C$_{10}$H$_{24}$AlN$_{3}$ (P-1, #2); r2SCAN+rVV10; H–C nearest-neighbor distance 1.09 Å; N–C nearest-neighbor distance 1.43 Å; Al–C nearest-neighbor distance 1.99 Å
film of cubic LaPb$_{3}$ (110) on tetragonal CdGeAs$_{2}$ (110); r2SCAN+rVV10 (remark: this method failed a lab check: work of separation); work of separation 1.10 J m⁻²
PbMn$_{3}$P$_{3}$O$_{12}$ (Imma, #74); r2SCAN+U; elastic constant C$_{44}$ 36.5 GPa; elastic constant C$_{55}$ 49.6 GPa; elastic constant C$_{66}$ 45.5 GPa
Re$_{2}$Rb$_{3}$O$_{8}$ (R-3m, #166); DFT-r2SCAN; Re–O nearest-neighbor distance 1.75 Å; Rb–O nearest-neighbor distance 2.84 Å
α-neodymium metaborate, carbon on the oxygen site (C$_\text{O}$), site 8f at 0.1 0.31 0.99, in the growth that favours it most; r2SCAN with HSE06 band edges (remark: further charges may be stable); formation energy at the VBM for charge state -2 11.46 eV
YTeF (P4/nmm); DFT-r2SCAN; Bader partial charge averaged over Y sites 2.04 e; Bader partial charge averaged over Te sites -1.17 e; Bader partial charge averaged over F sites -0.87 e
monoclinic LuTaO$_{4}$ (010)/trigonal La$_{2}$O$_{3}$ (0001) junction; r2SCAN+rVV10 with HSE06 band edges; valence band discontinuity ΔE$_{v}$ (positive if higher in LuTaO$_{4}$) -1.60 eV; conduction band discontinuity ΔE$_{c}$ (positive if higher in LuTaO$_{4}$) -1.16 eV
MnScSi (P4/nmm, #129); DFT-r2SCAN; Bader partial charge averaged over Sc sites 1.50 e; Bader partial charge averaged over Mn sites 0.22 e; Bader partial charge averaged over Si sites -1.72 e
InPOTeSe$_{2}$ (P1, #1); SevenNet-l3i5 (machine-learned potential); softest optical mode frequency at q = 0 (negative if unstable) 32.47 cm⁻¹
TiP$_{3}$N$_{6}$ (C2, #5); r2SCAN+rVV10; V/N 10.8 Å³/atom
GaNiPdTi (F-43m, #216); rSCAN (remark: doubtful: it includes the strain energy of another functional's geometry); ΔH$_{f}$ -0.59 eV per atom
Co$_{2}$PtSc (P4/mmm, #123); r2SCAN-L; V/N 14.2 Å³/atom
AlCo$_{2}$La$_{2}$ (Cmmm, #65); DFT-r2SCAN; La 5d orbital occupancy per atom 2.4; barycentre of the filled part of the La 5d band referenced to the Fermi energy -1.98 eV; La 4f orbital occupancy per atom 0.2; barycentre of the filled part of the La 4f band referenced to the Fermi energy -1.24 eV; Co 3d orbital occupancy per atom 7.8; barycentre of the filled part of the Co 3d band referenced to the Fermi energy -2.13 eV
Ta$_{2}$MnSe$_{4}$ (C2/m, #12); DFT-r2SCAN; logarithmic derivative of the magnetic moment with respect to volume 0.22; incompressibility K 79.6 GPa
ordered PbS$_{0.25}$Se$_{0.25}$Te$_{0.5}$ (Cmmm, #65); DFT-HSE06; V/N 31.5 Å³/atom
U$_{3}$Ba$_{4}$NaO$_{12}$ (Im-3m, #229); r2SCAN+U; distance to the convex hull 0.0 meV/atom; density ρ 7.26 g/cm³
In4SeS5 (Pmmn); r2SCAN and r2SCAN+rVV10 (remark: has imaginary modes); ion-clamped dielectric constant 7.19; refractive index 2.68; birefringence 0.137; reflectance R (hν < E$_{g}$) 0.209; electronic polarizability 39.1 Å³ per formula unit; max. polar LO freq. 373 cm⁻¹
trigonal Ge$_{2}$Sb$_{2}$Te$_{5}$ (0001)/hexagonal MoTe$_{2}$ (0001) junction; r2SCAN+rVV10 with HSE06 band edges; valence band discontinuity ΔE$_{v}$ (positive if higher in Ge$_{2}$Sb$_{2}$Te$_{5}$) 0.64 eV; conduction band discontinuity ΔE$_{c}$ (positive if higher in Ge$_{2}$Sb$_{2}$Te$_{5}$) -0.24 eV
ZB gallium monoarsenide, vacancy–nitrogen complex (V$_\text{As}$–N$_\text{As}$); DFT-HSE06 (remark: N_As–v_As can rearrange into a lower defect; shallow levels aren't counted); q$_{max}$ (most positive stable charge) 3 e; lowest stable charge state -1 e
ordered Si$_{0.5}$Ge$_{0.5}$ (P-3m1, #164), -1.5% biaxial strain in the (0001) plane; GFN1-xTB (tight binding); V/N 22.6 Å³/atom
SnPdV$_{6}$ (Pm-3, #200); DFT-r2SCAN; maximum local spin magnetic moment μ$_{spin}$ within a sphere 1.11 μB
I41/amd Mo2N(001) on P63/mmc MoTe2(0001); r2SCAN+rVV10 (remark: this method failed a lab check: work of separation); work of separation 1.33 J m⁻²
Cu$_{2}$LuGdGe$_{2}$ (P3m1, #156); DFT-r2SCAN; Ge 4p projected DOS at the Fermi level (states/eV per Ge atom) 0.091
paramontroseite vanadium(IV) oxide, at 600 K; r2SCAN+U; median heat-carrier speed in the most thermally conductive direction 3.2 km s⁻¹; median heat-carrier lifetime in the most thermally conductive direction 1.7 ps